First-principles data

Formula & Space group & Method & Result & measured \\
\hline
AlNbP2O12S & Cc & r2SCAN & S_vib(50 K) 20 J/(mol K); S_vib(100 K) 66 J/(mol K); S_vib(200 K) 170 J/(mol K); S_vib(298 K) 262 J/(mol K); S_vib(600 K) 483 J/(mol K); S_vib(1000 K) 677 J/(mol K) & - \\
NbMoAs2 & Imm2 & PBEsol+DMFT & electronic specific-heat coefficient γ 4.232 mJ/(mol K²) & - \\
LaIn3S6 & P21/m & r2SCAN & S_vib(50 K) 40 J/(mol K); S_vib(100 K) 114 J/(mol K); S_vib(200 K) 241 J/(mol K); S_vib(298 K) 330 J/(mol K); S_vib(600 K) 498 J/(mol K); S_vib(1000 K) 623 J/(mol K) & - \\
alpha-quartz germanium(IV) oxide (GeO2) & P3221 & PET-OMAD-S (machine-learned potential) & entropy at 298.15 K 59.55 J/(mol K) & standard entropy = 55.27 J/(mol K) (trigonal, C8 type, 298 K) \\